Simulation summary

Q: What does r2SCAN meta-GGA give for Na3IrO4 (Cmmm, no. 65) (at a temperature of 300 K)?
A: The κph is 8.9 W/mK, the lattice thermal conductivity without isotope scattering is 8.9 W/mK, the lattice thermal conductivity at a grain size of 100 nm is 6.4 W/mK, the lattice heat diffusivity is 3.1 mm²/s, the constant-volume heat capacity is 2.85 MJ/(m³ K) and the heat-capacity-weighted mean anharmonic linewidth relative to frequency (%) is 3.7.

Q: What does r²SCAN+rVV10 give for Bi2In3S7 (Cmc2_1, no. 36) (at a temperature of 300 K) (remark: metallic, and in good metals electrons carry most of the heat; the lattice part leaves out scattering by electrons, so may be too high)?
A: The κph is 0.79 W/mK, the lattice thermal conductivity without isotope scattering is 0.79 W/mK, the lattice thermal conductivity at a grain size of 100 nm is 0.70 W/mK, the lattice heat diffusivity is 0.50 mm²/s, the constant-volume heat capacity is 1.60 MJ/(m³ K) and the heat-capacity-weighted mean anharmonic linewidth relative to frequency (%) is 6.8.

Task: estimate the r²SCAN+U result for MgV(CO3)2 (R-3, no. 148) (at a temperature of 600 K).
Answer: lattice thermal conductivity (κl) along [100] 8.5 W/mK, b-axis lattice thermal conductivity 8.5 W/mK and lattice part of the thermal conductivity along c 6.9 W/mK

Q: What does r²SCAN+rVV10 give for Pr3Au3Bi4 (I-43d, no. 220) (at a temperature of 300 K)?
A: The κph is 1.6 W/mK, the lattice thermal conductivity without isotope scattering is 1.6 W/mK, the lattice thermal conductivity at a grain size of 100 nm is 0.97 W/mK, the lattice heat diffusivity is 1.0 mm²/s, the constant-volume heat capacity is 1.51 MJ/(m³ K) and the heat-capacity-weighted mean anharmonic linewidth relative to frequency (%) is 1.5.

Task: estimate the r²SCAN+rVV10 result for tetragonal bismuth oxyiodide (at a temperature of 300 K).
Answer: lattice thermal conductivity (κl) along [100] 3.7 W/mK, b-axis lattice thermal conductivity 3.7 W/mK and lattice part of the thermal conductivity along c 0.57 W/mK

Task: estimate the r2SCAN meta-GGA result for K2Nd2IrO7 (R-3c) (at 300 K).
Answer: lattice thermal conductivity (κl) along [100] 2.4 W/mK, b-axis lattice thermal conductivity 2.4 W/mK and lattice part of the thermal conductivity along c 3.4 W/mK

Q: What does r2SCAN meta-GGA give for YAgW2O8 (C2/m) (at 600 K)?
A: The lattice thermal conductivity (κl) along [100] is 0.92 W/mK, the b-axis lattice thermal conductivity is 0.92 W/mK and the lattice part of the thermal conductivity along c is 1.0 W/mK.

Task: estimate the r²SCAN+rVV10 result for CdS (R3m) (at 300 K).
Answer: κph 8.9 W/mK, lattice thermal conductivity without isotope scattering 9.3 W/mK, lattice thermal conductivity at a grain size of 100 nm 4.4 W/mK, lattice heat diffusivity 5.8 mm²/s, constant-volume heat capacity 1.53 MJ/(m³ K) and heat-capacity-weighted mean anharmonic linewidth relative to frequency (%) 0.92
Measurements on CdS (P63mc) find a thermal conductivity of 0.2 W/(cm K) (300 K).

Q: What does r2SCAN meta-GGA give for chalcopyrite magnesium germanium arsenide (at a temperature of 600 K)?
A: The κph is 7.2 W/mK, the lattice thermal conductivity without isotope scattering is 7.2 W/mK, the lattice thermal conductivity at a grain size of 100 nm is 4.0 W/mK, the lattice heat diffusivity is 4.4 mm²/s, the constant-volume heat capacity is 1.64 MJ/(m³ K) and the heat-capacity-weighted mean anharmonic linewidth relative to frequency (%) is 1.5.

Task: estimate the r2SCAN meta-GGA result for ordered CuIn0.5Ga0.5S2 (I-42m, no. 121) (at a temperature of 600 K).
Answer: lattice thermal conductivity (κl) along [100] 3.8 W/mK, b-axis lattice thermal conductivity 3.8 W/mK and lattice part of the thermal conductivity along c 3.1 W/mK

Task: estimate the r2SCAN meta-GGA result for NiMnSe2 (P-3m1, no. 164) (at a temperature of 600 K).
Answer: lattice thermal conductivity (κl) along [100] 1.8 W/mK, b-axis lattice thermal conductivity 1.8 W/mK and lattice part of the thermal conductivity along c 2.0 W/mK

Q: What does r2SCAN meta-GGA give for TbCl2F (C2/c, no. 15) (at a temperature of 300 K)?
A: The lattice thermal conductivity (κl) along [100] is 2.5 W/mK, the b-axis lattice thermal conductivity is 1.9 W/mK and the lattice part of the thermal conductivity along c is 2.9 W/mK.